Zn2Mo3O8 (P63mc) by r²SCAN => unit cell volume 285.5 Å³, number of formula units Z 2, volume per atom 10.98 Å³
YHSe (P6̄m2) by r²SCAN => unit cell volume 50.04 Å³, number of formula units Z 1, volume per atom 16.68 Å³
SrLa4Te5 (I4/mmm) by r²SCAN => cell volume 694.6 Å³, number of atoms in the cell 20, volume per atom 34.73 Å³
BaZrO₃ (P6₃/mmc) by HSE => cell volume V (30 atoms) 460.5 Å³
LaTiSbO₆ (P1̄) by r²SCAN => cell volume V (Z = 4) 490.7 Å³
CdSiBi2 (I-42d) by PET-OMAD-S+D3(BJ) (machine-learned potential) => cell volume (16 atoms) 507.8 Å³
Mg₂ZnI₆ (C2/m) by r2SCAN+D3(BJ) => cell volume V (Z = 2) 606.7 Å³, volume per atom 33.70 Å³
ScHf₆N₈ (Fm3̄m) by r²SCAN => conventional cell volume 721.8 Å³, number of atoms in the cell 60, volume per atom 12.03 Å³
Mg₂Zn₂Br₃Cl₅ (P1) by PBE+D3(BJ) => unit cell volume 280.1 Å³, number of formula units Z 1
ZrSiO₄ (I4₁/amd) by r²SCAN => unit cell volume (Z = 4) 263.0 Å³
cubic CuSe₂ by GGA-PBEsol => unit cell volume (Z = 4) 220.9 Å³
C14 Mo₂Co₃Si by HSE12s => volume of the conventional unit cell 139.3 Å³, number of formula units Z 2
ordered Cd₀.₅Zn₀.₅O₂H₂ (Pc) by r2SCAN+D4 => conventional cell volume 177.8 Å³, number of atoms in the cell 20
θ-Fe₃C by r²SCAN => unit cell volume (16 atoms) 154.1 Å³
Ti₂CSb (P6₃/mmc) by r2SCAN+SOC => volume of the unit cell 119.4 Å³, number of atoms in the cell 8, volume per atom 14.92 Å³
ReAgAl (P4/nmm) by GGA-PBE => unit cell volume 94.14 Å³, number of atoms in the cell 6, volume per atom 15.69 Å³
Ba₂MgMoO₆ (Fm3̄m) by r²SCAN => cell volume V 530.8 Å³, number of formula units Z 4
ZrTa₂Nb₃ (P4/mmm) by optB86b-vdW => unit-cell volume 112.0 Å³, number of atoms in the cell 6, volume per atom 18.67 Å³
MgTlH₃ (Pm3̄m) by GGA-PBE => conventional cell volume 65.88 Å³, number of atoms in the cell 5
GeZrO₃ (Pm3̄m) by TM => conventional cell volume 69.44 Å³, number of formula units Z 1, volume per atom 13.89 Å³
WCoP (Pnma) by r2SCAN+rVV10 => volume of the unit cell 142.3 Å³, number of formula units Z 4
LiNb₁₂C₉O₆ (P3̄1m) by r²SCAN => cell volume V (Z = 1) 331.0 Å³
AlPN₂ (P3m1) by PBE+D3(BJ) => volume of the conventional unit cell 153.5 Å³, number of atoms in the cell 12
antiperovskite Cr3GaN (Pm-3m) by GGA-PBEsol => unit-cell volume 53.90 Å³, number of atoms in the cell 5
YAgS₂ (R3̄m) by GGA-PBEsol => unit cell volume (hexagonal axes) 244.2 Å³, number of atoms in the cell 12, volume per atom 20.35 Å³
Ti4PtCu (Cmmm) by r2SCAN+SOC => volume of the conventional unit cell 186.6 Å³, number of atoms in the cell 12
Cd₂P₂Se₆ (R3̄) by r2SCAN+D4 => conventional cell volume (hexagonal axes) 751.8 Å³, number of atoms in the cell 30, volume per atom 25.06 Å³
hcp Co (P63/mmc) by GGA-PBEsol => conventional cell volume (2 atoms) 20.63 Å³, volume per atom 10.31 Å³
Pt₂AgGa (P4/mmm) by TM => unit-cell volume 60.55 Å³, number of formula units Z 1
Zr₃CN₂ (P3̄m1) by rVV10 => cell volume V (6 atoms) 76.16 Å³
BeCdSn₂As₄ (I4̄) by r2SCAN+rVV10 => cell volume V (16 atoms) 397.0 Å³, volume per atom 24.81 Å³
TiGe (F-43m) by r²SCAN => unit cell volume 197.8 Å³, number of atoms in the cell 8